Calculated properties

inverse Heusler NiFe2Si was studied in r2SCAN, where its cell volume V equals 177.9 Å³ and its number of atoms in the cell equals 16.

Within vdW-DF-cx, Hf3Si2 (P4/mbm, No. 127) is found to have a cell volume V (10 atoms) of 177.0 Å³.

Al3CoNbSc (P63mc, No. 186) was studied in r2SCAN, where its cell volume V equals 189.1 Å³ and its number of atoms in the cell equals 12.

Within r2SCAN, Al2GaN3 (I-4m2, No. 119) is found to have a cell volume V of 128.9 Å³, a number of atoms in the cell of 12 and a volume per atom of 10.74 Å³.

Ga6Te2Se3S (Cm, No. 8) was studied in r2SCAN+D3(BJ), where its cell volume V equals 623.3 Å³ and its number of formula units Z equals 2.

GaBa2CsTe4 (I-42m, No. 121) was studied in r2SCAN, where its cell volume V equals 631.5 Å³, its number of atoms in the cell equals 16 and its volume per atom equals 39.47 Å³.

Cd4Te3Se (P-43m, No. 215) was studied in MACE-MPA-0 (machine-learned potential), where its cell volume V equals 280.2 Å³ and its number of atoms in the cell equals 8.

Within r2SCAN, GaLaSr2S5 (Ccce, No. 68) is found to have a cell volume V of 1750 Å³, a number of atoms in the cell of 72 and a volume per atom of 24.31 Å³.

SiGe3C4 (Cm, No. 8) was studied in HSE06, where its cell volume V equals 366.2 Å³, its number of formula units Z equals 4 and its volume per atom equals 11.44 Å³.

Within r2SCAN, Hg3BeS4 (P-43m, No. 215) is found to have a cell volume V of 180.8 Å³ and a number of formula units Z of 1.

MgCuP (P4/nmm) was studied in PBEsol, where its cell volume V (6 atoms) equals 88.71 Å³.

wurtzite MgSe (P63mc) was studied in PBEsol, where its cell volume V equals 104.6 Å³, its number of formula units Z equals 2 and its volume per atom equals 26.14 Å³.

Au2Se (R-3m) was studied in r2SCAN+rVV10, where its cell volume V (hexagonal axes) equals 456.5 Å³ and its number of atoms in the cell equals 18.

Within SevenNet-0 (machine-learned potential), GeZr2SiO8 (I-4, No. 82) is found to have a cell volume V of 251.9 Å³ and a number of atoms in the cell of 24.

Within PBEsol, Ta2MoWCo8 (P-4m2) is found to have a cell volume V (12 atoms) of 143.6 Å³.

Within PBEsol, LaYO2 (R-3m) is found to have a cell volume V (hexagonal axes, 12 atoms) of 244.0 Å³.

Within HSE06, HHgOF (Pmn21, No. 31) is found to have a cell volume V of 100.7 Å³ and a number of atoms in the cell of 8.

MnFeSb (Pnma) was studied in r2SCAN, where its cell volume V equals 213.4 Å³, its number of atoms in the cell equals 12 and its volume per atom equals 17.78 Å³.

NaAg3Bi2O6 (P6322) was studied in r2SCAN, where its cell volume V (Z = 2) equals 399.1 Å³.

Ir7Ni2CoFe2 (Cmm2, No. 35) was studied in PBEsol, where its cell volume V equals 609.1 Å³ and its number of atoms in the cell equals 48.

Within r2SCAN, ScNaS2 (R-3m, No. 166) is found to have a cell volume V (hexagonal axes, Z = 3) of 241.2 Å³.

Within PET-MAD-S 1.6 (machine-learned potential), Ti3SeS2 (Cm) is found to have a cell volume V of 187.8 Å³ and a number of formula units Z of 2.

Ga2InCd3P3Se3 (Cm, No. 8) was studied in PBEsol, where its cell volume V (Z = 2) equals 589.8 Å³.

AlRbP (C2/m, No. 12) was studied in r2SCAN+rVV10, where its cell volume V (12 atoms) equals 304.4 Å³.

RhMg3La (P21/m, No. 11) was studied in r2SCAN, where its cell volume V (10 atoms) equals 233.3 Å³.

GaIn2PAs2 (I-4m2, No. 119) was studied in PBE, where its cell volume V (Z = 2) equals 321.1 Å³.

HgTe (F-43m) was studied in Stillinger-Weber (force field), where its cell volume V equals 269.6 Å³ and its number of atoms in the cell equals 8.

AgTlSe (P4/nmm, No. 129) was studied in r2SCAN, where its cell volume V equals 155.2 Å³ and its number of atoms in the cell equals 6.

Ca2Pt2Hg (Immm) was studied in PET-OMat-S (machine-learned potential), where its cell volume V (10 atoms) equals 229.1 Å³ and its volume per atom equals 22.91 Å³.

Ga3Nb3Ti3ZrHf2 (Cmm2, No. 35) was studied in PET-OMAD-S (machine-learned potential), where its cell volume V equals 418.9 Å³, its number of formula units Z equals 2 and its volume per atom equals 17.45 Å³.

Ba3Au (Immm) was studied in PBEsol, where its cell volume V equals 403.4 Å³ and its number of formula units Z equals 2.

Sc6BiS4 (Cmcm, No. 63) was studied in r2SCAN+rVV10, where its cell volume V equals 857.6 Å³ and its number of formula units Z equals 4.